Calculated properties

When SrCl2 (Fm-3m) is measured, the formation enthalpy is -828.4 kJ/mol (298 K). r2SCAN+rVV10 gives fluorite-type SrCl2 a formation energy from the elements of -2.92 eV per atom. DFT-r2SCAN predicts that CaRh3Ge2 in P6/mmm, hexagonal (-3% axial strain in the [0001] direction) has a mean transverse normal strain of 1.201 %. r2SCAN+rVV10 predicts that the (100) surface of Nd3Au3Bi4 in I-43d (ending in half a plane of Nd2Au2 over 2 Bi) has a surface energy per unit area of 1.14 J/m². r2SCAN+rVV10 gives Hg2SnS in P21/m a ρ × λ (worst axis) of 87.1 ×10⁻¹⁶ Ω m². WC predicts that SmHfSi in I4/mmm, tetragonal has a magnetic moment of 2.09 μB per atom. DFT-r2SCAN gives K2CuHgF6 in I4/m a magnetic moment of 0.10 μB per atom. DFT-r2SCAN gives BeHg3S4 in I-42m (+1% biaxial strain in the (001) plane, other dimensions held) (remark: doubtful: two programs disagree under PBEsol) a strain energy per atom of 1.974 meV atom⁻¹. r2SCAN+rVV10 gives Ra3USe7 in Imm2, orthorhombic a formation energy from the elements of -1.70 eV per atom. DFT-HSE06 gives K2HfBr5I in I4mm (on the lattice of Tl2HfBr5I) an absorption edge at α = 10 μm⁻¹ of 4.006 eV, a reflectance at 589 nm of 10.94 %, a refractive index at 589 nm of 1.988, a k at 589 nm of 0.000, a refractive index at 193 nm of 2.168 and a k at 193 nm of 0.400. DFT-r2SCAN predicts that Pd3Cu2Au8 in P2/m, monoclinic has a plasma frequency ωp of 5.19 eV, a square root of the mean-square Fermi velocity of 7.36 ×10⁵ m/s, a ρλ of 14.2 ×10⁻¹⁶ Ω m², a minimum unscreened plasma frequency of 4.82 eV, a maximum plasma frequency of 5.57 eV and a resistivity–mean free path product along the best axis of 12.9 ×10⁻¹⁶ Ω m². DFT-r2SCAN gives a neutral La vacancy in La5Si3 in I4/mcm (site 4c at 0 0 0, La-rich) an energy of formation of 0.78 eV. DFT-r2SCAN predicts that Mg3Hf2ZrIr3In3 in Imm2, orthorhombic (remark: doubtful) has an electron effective mass m* of 1.06 m₀. r2SCAN+U gives LiLa2FeO6 in R-3, rhombohedral an electron effective mass mn* (density of states) of 2.4 m₀, an effective density of states at the conduction band edge at 300 K of 9.5e+19 per cm³, a separation between the lowest conduction band and the next one of the same spin of 0.22 eV, a hole eff. mass of 2.5 m₀, a hole DOS effective mass of 4.1 m₀ and a 300 K effective density of valence-band states NV of 2.1e+20 per cm³. DFT-r2SCAN predicts that Na2CeBiS4 in P2/m, monoclinic has a Ce-site μ_spin magnitude (incl. SOC) of 0.98 μ_B and a total spin magnetic moment with spin-orbit coupling of 0.99 μB per formula unit. rVV10 predicts that ZrVI6 in P-31m, trigonal (remark: not the ground state) has a lowest optical phonon frequency at Γ (imaginary shown as negative) of 42.45 cm⁻¹. DFT (LDA) predicts that SrSnTe2 in R-3m has a mh* (harmonic average over directions) of 0.239 m₀. SevenNet-l3i5 (machine-learned potential) predicts that the (101) surface plane of AgAlSe2 in P42/m, tetragonal (film 12.9 angstroms in thickness) has a surface energy per unit area of 0.28 J/m². DFT-r2SCAN gives the (14-50) surface plane of Gd3YO6 in R-3, rhombohedral (top layer O (out of GdO), then O, Gd (out of GdO) and Gd4Y2O8, from the bulk band edges) an E_vac − E_VBM of 5.41 eV. DFT-r2SCAN gives Ti2MnCo in P4/mmm a ρ × λ (worst axis) of 16.1 ×10⁻¹⁶ Ω m² and a degree of transport spin polarisation of 12 %. DFT-r2SCAN gives Mo2Ga2C in P63/mmc, hexagonal (+0.8% axial strain in the [0001] direction) an electronic density of states near the Fermi level (within about 0.2 eV) of 0.385 states/eV per atom, a strain energy per atom of 1.008 meV atom⁻¹ and a σ_uniaxial (tensile > 0) of 2.312 GPa. DFT-r2SCAN predicts that Ca5MnPb3 in P63/mcm, hexagonal has a theoretical density of 5.50 g/cm3. DFT-r2SCAN predicts that Ti4MnCo3 in P4/mmm, tetragonal has a main component Vzz of the EFG tensor at Mn of 2.23 ×10²¹ V/m², a manganese electric field gradient (EFG) asymmetry parameter of 0.00, a magnitude of e²qQ/h at the Mn site of 17.8 MHz and a highest-frequency Mn NQR line of 5.34 MHz. DFT-r2SCAN gives Sc3HfNi2 in Pmc21, orthorhombic a ρ × λ (worst axis) of 27.7 ×10⁻¹⁶ Ω m². DFT-r2SCAN gives LaRhGa2Al4 in P4/mmm a plasma frequency ωp of 4.70 eV, a square root of the mean-square Fermi velocity of 7.59 ×10⁵ m/s, a ρλ of 17.4 ×10⁻¹⁶ Ω m², a minimum unscreened plasma frequency of 4.07 eV, a maximum plasma frequency of 4.99 eV and a resistivity–mean free path product along the best axis of 15.3 ×10⁻¹⁶ Ω m².